Simulation summary

According to DFT-r2SCAN, Cs2HgF2 (P4/nmm, #129) has a cell volume V (10 atoms) of 285.8 Å³ and a volume per atom of 28.58 Å³. At the PET-OMat-S (machine-learned potential) level, Ni5GeAs (P4/mmm, #123) shows a volume of the unit cell of 85.68 Å³ and a number of atoms in the cell of 7. According to SevenNet-l3i5 (machine-learned potential), PbSn4Se5 (C2/m, #12) has a conventional cell volume of 565.2 Å³ and a number of atoms in the cell of 20. According to DFT-r2SCAN, Pd (Fd-3m) has a cell volume of 379.2 Å³ and a number of atoms in the cell of 24. According to DFT (LDA), tetragonal PtS has a cell volume (Z = 2) of 71.83 Å³. According to SevenNet-l3i5 (machine-learned potential), LiZrRhSn (F-43m, #216) has a conventional cell volume (16 atoms) of 272.0 Å³. According to revPBE+D3, alpha-ZrSi (Pnma, #62) has a conventional cell volume of 134.9 Å³, a number of atoms in the cell of 8 and a volume per atom of 16.86 Å³. According to DFT (LDA), WAs (I41md) has a volume of the conventional unit cell of 126.6 Å³ and a number of atoms in the cell of 8.